| Formula | Method | Result |
|---|---|---|
| cubic KMgF3(100) covered by hexagonal Ni3N(0001) | r2SCAN+rVV10 | minimum atom–atom distance between film and substrate 2.14 angstrom; interfacial dipole shift 1.30 eV |
| P63/mmc Mg(0001) on Fm-3m LiF(100) | r2SCAN+rVV10 | minimum atom–atom distance between film and substrate 3.11 angstrom; interfacial dipole shift 0.718 eV |
| rhombohedral B(11-20) covered by trigonal GeO2(10-11) | r2SCAN+rVV10 | minimum atom–atom distance between film and substrate 1.42 angstrom |
| I4/mmm La2BiO2(103) on P42/mnm MgF2(100) | r2SCAN+rVV10 | minimum atom–atom distance between film and substrate 2.06 angstrom; interfacial dipole shift -1.07 eV |
| rhombohedral LaAlO3(01-12) covered by tetragonal Ba4Sb2O(001) | r2SCAN+rVV10 | minimum atom–atom distance between film and substrate 2.40 angstrom |
| rhombohedral Ba3V2O8(01-12) covered by cubic Rh2P(110) | r2SCAN+rVV10 | minimum atom–atom distance between film and substrate 2.13 angstrom; interfacial dipole shift 1.52 eV |
| cubic SrZrO3(100) covered by hexagonal NdGa2(10-12) | r2SCAN+rVV10 | minimum atom–atom distance between film and substrate 2.50 angstrom; interfacial dipole shift 0.68 eV |
| cubic K2O(111) covered by cubic Si(111) | r2SCAN+rVV10 | minimum atom–atom distance between film and substrate 3.34 angstrom |
| rhombohedral RbTbS2(10-11) covered by cubic HfN(100) | r2SCAN+rVV10 | minimum atom–atom distance between film and substrate 2.66 angstrom; interfacial dipole shift 0.32 eV |
| tetragonal NbAs(001) covered by cubic TmIn3(100) | r2SCAN+rVV10 | minimum atom–atom distance between film and substrate 2.92 angstrom |
| tetragonal MgSb2O6(001) covered by trigonal Ag2F(10-10) | r2SCAN+rVV10 | minimum atom–atom distance between film and substrate 2.03 angstrom; interfacial dipole shift -1.54 eV |
| orthorhombic Zn2PN3(100) covered by cubic SrTl(110), fit 2 | r2SCAN+rVV10 | minimum atom–atom distance between film and substrate 2.54 angstrom; interfacial dipole shift -1.09 eV |